CaAg2In (P6_3/mmc, No. 194) | r2SCAN | bulk modulus: 60 GPa
FeRh5Pd2 (I4/mmm, No. 139) | r2SCAN | bulk modulus: 233 GPa
HfNb2Fe9 (R-3m, No. 166) | r2SCAN | bulk modulus: 169 GPa
Sc3Te4 (I-43m) | r2SCAN | bulk modulus: 45 GPa